{"formula": "Sr6Ca2N4Se", "sg": "R3m", "xc": "OFR2", "remark": "doubtful: it includes the strain energy of another functional's geometry", "energy of mixing ΔE_mix (reference states: Ca8N4Se and Sr8N4Se, both in space group F-43m) [meV per atom]": -1.074}